{"compound": "BaCd4As3", "space_group": "R-3m", "system": "wavelength: 1550, thickness: 10", "method": "r²SCAN", "lowest of the three principal plasma energies [eV]": 1.31, "ratio of the second-largest to the largest principal plasma energy": 1, "transparency bandwidth above the lowest plasmon energy [eV]": 0.00, "R(1550 nm) [%]": 70, "−ε_1/ε_2 at 1550 nm": 1.13, "L* value": 67}
{"compound": "BaPb2AuO6", "space_group": "Cmmm", "system": "wavelength: 633, thickness: 200", "method": "GGA-PBEsol", "lowest of the three principal plasma energies [eV]": 1.03, "transparency bandwidth above the lowest plasmon energy [eV]": 0.33, "R(633 nm) [%]": 24, "−ε_1/ε_2 at 633 nm": 0.00, "L* value": 56, "CIE a*": 1}
{"compound": "Ca2Tl5N", "space_group": "P-3m1", "system": "wavelength: 633, thickness: 10", "method": "r2SCAN+rVV10", "lowest of the three principal plasma energies [eV]": 0.19, "R(633 nm) [%]": 69, "−ε_1/ε_2 at 633 nm": 0.81, "L* value": 85, "CIE a*": 1, "CIE b*": -1}
{"compound": "LiTi2TaS6", "space_group": "P-3m1", "method": "r2SCAN+rVV10", "lowest of the three principal plasma energies [eV]": 0.57, "total solar absorptance of a smooth, flat surface [%]": 63, "−ε_1/ε_2 at 633 nm": 0.00, "R(633 nm) [%]": 38}
{"compound": "CaPdSb", "space_group": "F-43m", "method": "r²SCAN", "lowest of the three principal plasma energies [eV]": 4.68, "total solar absorptance of a smooth, flat surface [%]": 51, "luminous transmittance in daylight (200 nm film) [%]": 18}
{"compound": "Sc2TiN3", "space_group": "I4/mmm", "method": "r²SCAN", "lowest of the three principal plasma energies [eV]": 4.96, "total solar absorptance of a smooth, flat surface [%]": 55, "−ε_1/ε_2 at 633 nm": 0.00, "R(633 nm) [%]": 12, "luminous transmittance in daylight (10 nm film) [%]": 70, "ΔR between polarizations at 633 nm [points]": 1}
{"compound": "Ti2CdC MAX phase", "system": "wavelength: 800, thickness: 10", "method": "GGA-PBEsol", "lowest of the three principal plasma energies [eV]": 2.16, "ratio of the second-largest to the largest principal plasma energy": 1, "R(800 nm) [%]": 54, "−ε_1/ε_2 at 800 nm": 0.00, "L* value": 71, "CIE a*": -1}
{"compound": "Hg3SbF6", "space_group": "P-3m1", "method": "r2SCAN+rVV10", "lowest of the three principal plasma energies [eV]": 0.09, "total solar absorptance of a smooth, flat surface [%]": 38, "−ε_1/ε_2 at 633 nm": 6.04, "R(633 nm) [%]": 64}
{"compound": "LiNbSi2", "space_group": "I4/mmm", "system": "wavelength: 633, thickness: 10", "method": "r²SCAN", "lowest of the three principal plasma energies [eV]": 3.67, "R(633 nm) [%]": 50, "−ε_1/ε_2 at 633 nm": 0.00, "L* value": 76, "CIE a*": -2, "CIE b*": 4}
{"compound": "Na3MgPd2Hg4", "space_group": "P4/mbm", "system": "wavelength: 633, thickness: 10", "method": "GGA-PBEsol", "lowest of the three principal plasma energies [eV]": 3.78, "ratio of the second-largest to the largest principal plasma energy": 0.81, "R(633 nm) [%]": 70, "−ε_1/ε_2 at 633 nm": 0.89, "L* value": 86, "CIE a*": 0.00}
{"compound": "KThSe4", "space_group": "Pmmm", "method": "r2SCAN+rVV10", "lowest of the three principal plasma energies [eV]": 0.22, "total solar absorptance of a smooth, flat surface [%]": 59, "−ε_1/ε_2 at 633 nm": 0.07, "R(633 nm) [%]": 41}
{"compound": "LiAg2Ge", "space_group": "Fm-3m", "method": "r²SCAN", "lowest of the three principal plasma energies [eV]": 6.73, "total solar absorptance of a smooth, flat surface [%]": 33, "−ε_1/ε_2 at 250 nm": 0.53, "R(250 nm) [%]": 50, "luminous transmittance in daylight (10 nm film) [%]": 53}
{"compound": "KCu4P2", "space_group": "R-3m", "system": "wavelength: 633, thickness: 10", "method": "GGA-PBE", "lowest of the three principal plasma energies [eV]": 0.21, "transparency bandwidth above the lowest plasmon energy [eV]": 0.00, "R(633 nm) [%]": 38, "−ε_1/ε_2 at 633 nm": 0.00, "L* value": 72, "CIE a*": -4}
{"compound": "layered perovskite Sr2MoO4", "method": "r²SCAN", "lowest of the three principal plasma energies [eV]": 0.20, "total solar absorptance of a smooth, flat surface [%]": 66, "−ε_1/ε_2 at 633 nm": 0.00, "R(633 nm) [%]": 26, "luminous transmittance in daylight (10 nm film) [%]": 80, "ΔR between polarizations at 633 nm [points]": 43}
{"compound": "MgIrCuSn", "space_group": "F-43m", "system": "wavelength: 740, thickness: 10", "method": "r2SCAN+rVV10", "lowest of the three principal plasma energies [eV]": 6.84, "R(740 nm) [%]": 65, "−ε_1/ε_2 at 740 nm": 1.14, "L* value": 68, "CIE a*": 0.00, "CIE b*": -13}
{"compound": "BaSi2", "space_group": "P6/mmm", "method": "r²SCAN", "lowest of the three principal plasma energies [eV]": 2.93, "total solar absorptance of a smooth, flat surface [%]": 43, "−ε_1/ε_2 at 555 nm": 0.00, "R(555 nm) [%]": 37, "luminous transmittance in daylight (10 nm film) [%]": 63, "ΔR between polarizations at 555 nm [points]": 16}
{"compound": "CaY2Te7", "space_group": "Cmmm", "method": "r2SCAN+rVV10", "lowest of the three principal plasma energies [eV]": 0.71, "total solar absorptance of a smooth, flat surface [%]": 45, "−ε_1/ε_2 at 555 nm": 0.19, "R(555 nm) [%]": 59, "ΔR between polarizations at 555 nm [points]": 49}
{"compound": "HfMoSi", "space_group": "F-43m", "system": "wavelength: 633, thickness: 10", "method": "GGA-PBE", "lowest of the three principal plasma energies [eV]": 2.70, "R(633 nm) [%]": 76, "−ε_1/ε_2 at 633 nm": 1.12, "L* value": 87, "CIE a*": -4, "CIE b*": 24}
{"compound": "LiHgI", "space_group": "Cmcm", "method": "r2SCAN+rVV10", "lowest of the three principal plasma energies [eV]": 0.01, "total solar absorptance of a smooth, flat surface [%]": 64, "−ε_1/ε_2 at 633 nm": 0.00, "R(633 nm) [%]": 39}
{"compound": "In2Sb", "space_group": "I4/mmm", "system": "wavelength: 532, thickness: 10", "method": "r²SCAN", "lowest of the three principal plasma energies [eV]": 4.20, "lowest plasmon energy [eV]": 12.73, "bandwidth of hyperbolic dispersion [eV]": 0.00}
{"compound": "Pd5HgP", "space_group": "P4/mmm", "system": "wavelength: 633, thickness: 10", "method": "r²SCAN", "lowest of the three principal plasma energies [eV]": 4.73, "R(633 nm) [%]": 59, "−ε_1/ε_2 at 633 nm": 0.20, "L* value": 81, "CIE a*": -1, "CIE b*": 3}
{"compound": "Ba2PdTe4", "space_group": "Immm", "method": "r2SCAN+rVV10", "lowest of the three principal plasma energies [eV]": 0.33, "total solar absorptance of a smooth, flat surface [%]": 65, "−ε_1/ε_2 at 633 nm": 0.00, "R(633 nm) [%]": 33}
{"compound": "YZnSi", "space_group": "P-6m2", "system": "wavelength: 510, thickness: 10", "method": "r2SCAN+rVV10", "lowest of the three principal plasma energies [eV]": 4.06, "R(510 nm) [%]": 46, "−ε_1/ε_2 at 510 nm": 0.00, "L* value": 73, "CIE a*": -1, "CIE b*": 6}
{"compound": "LiBaPo3", "space_group": "Cmcm", "method": "r2SCAN+rVV10", "lowest of the three principal plasma energies [eV]": 0.05, "total solar absorptance of a smooth, flat surface [%]": 41, "−ε_1/ε_2 at 555 nm": 1.50, "R(555 nm) [%]": 68, "luminous transmittance in daylight (10 nm film) [%]": 85, "ΔR between polarizations at 555 nm [points]": 64}
{"compound": "Ba3Ca4Pt", "space_group": "R-3m", "system": "wavelength: 800, thickness: 10", "method": "GGA-PBEsol", "lowest of the three principal plasma energies [eV]": 2.27, "R(800 nm) [%]": 64, "−ε_1/ε_2 at 800 nm": 0.65, "L* value": 81, "CIE a*": -1, "CIE b*": 5}
{"compound": "BaPtBi", "space_group": "P-6m2", "method": "r2SCAN+rVV10", "lowest of the three principal plasma energies [eV]": 2.32, "total solar absorptance of a smooth, flat surface [%]": 54, "mean absorption cross section per unit volume of a small sphere in water at wavelengths from 400 to 700 nm [μm² per μm³]": 21.8}
{"compound": "Mg2HfAl5B4", "space_group": "P-6m2", "system": "wavelength: 532, thickness: 10", "method": "GGA-PBEsol", "lowest of the three principal plasma energies [eV]": 4.34, "R(532 nm) [%]": 84, "−ε_1/ε_2 at 532 nm": 1.82, "L* value": 94, "CIE a*": -1, "CIE b*": 2}
{"compound": "Li4Pt3Bi3", "space_group": "Imm2", "system": "wavelength: 633, thickness: 10", "method": "r²SCAN", "lowest of the three principal plasma energies [eV]": 4.34, "ratio of the second-largest to the largest principal plasma energy": 0.96, "R(633 nm) [%]": 73, "−ε_1/ε_2 at 633 nm": 1.62, "L* value": 79, "CIE a*": 8}
{"compound": "MgPdAs", "space_group": "F-43m", "system": "wavelength: 633, thickness: 10", "method": "GGA-PBEsol", "lowest of the three principal plasma energies [eV]": 5.86, "R(633 nm) [%]": 42, "−ε_1/ε_2 at 633 nm": 0.40, "L* value": 58, "CIE a*": 20, "CIE b*": -8}
{"compound": "Sr3SnN", "space_group": "Pm-3m", "method": "r²SCAN", "lowest of the three principal plasma energies [eV]": 2.51, "total solar absorptance of a smooth, flat surface [%]": 67, "−ε_1/ε_2 at 633 nm": 0.00, "R(633 nm) [%]": 12}
{"compound": "Li2PbBi", "space_group": "Fm-3m", "method": "r²SCAN", "lowest of the three principal plasma energies [eV]": 8.45, "total solar absorptance of a smooth, flat surface [%]": 11, "−ε_1/ε_2 at 300 nm": 0.00, "R(300 nm) [%]": 19, "luminous transmittance in daylight (10 nm film) [%]": 37, "ΔR between polarizations at 300 nm [points]": 0}
{"compound": "LiMgGe", "space_group": "F-43m", "system": "wavelength: 300, thickness: 10", "method": "GGA-PBEsol", "lowest of the three principal plasma energies [eV]": 5.29, "ratio of the second-largest to the largest principal plasma energy": 1, "transparency bandwidth above the lowest plasmon energy [eV]": 0.00, "R(300 nm) [%]": 50, "−ε_1/ε_2 at 300 nm": 0.36, "L* value": 46}